First-principles data

compound & symmetry & system & method & result \\
\hline
Na2CdCl4 & #65 & - & DFT (PBEsol) & wavenumber of the lowest-lying optical phonon at the Brillouin zone centre (negative if imaginary) 61.51 1/cm; mean electronic dielectric constant ε∞ 2.776; static refractive index n(0) averaged over directions 1.666 \\
PbGe8Si3 & #156 & at p = 1 GPa & r2SCAN meta-GGA & wavenumber of the lowest-lying optical phonon at the Brillouin zone centre (negative if imaginary) 33.24 1/cm \\
NbAuAl & P-6m2 & on the lattice of HfAuAl & GAM & wavenumber of the lowest-lying optical phonon at the Brillouin zone centre (negative if imaginary) 75.21 1/cm \\
GaAl3N3As & #156 & biaxially strained by -2.4% in the (0001) plane, cell otherwise fixed & DFT (PBEsol) & wavenumber of the lowest-lying optical phonon at the Brillouin zone centre (negative if imaginary) 46.31 1/cm \\
HgCd2Zn3Te6 & #156 & - & HSE06 hybrid DFT & wavenumber of the lowest-lying optical phonon at the Brillouin zone centre (negative if imaginary) 19.33 1/cm \\
MnCo2Pd & #99 & at p = 6 GPa & PET-OMat-S (machine-learned potential) & wavenumber of the lowest-lying optical phonon at the Brillouin zone centre (negative if imaginary) 118.4 1/cm \\
NbP2 & #12 & biaxially strained by +1% in the (001) plane & BLYP & wavenumber of the lowest-lying optical phonon at the Brillouin zone centre (negative if imaginary) 165.1 1/cm \\
WNi & #63 & - & PET-OMat-S (machine-learned potential) & wavenumber of the lowest-lying optical phonon at the Brillouin zone centre (negative if imaginary) 75.11 1/cm \\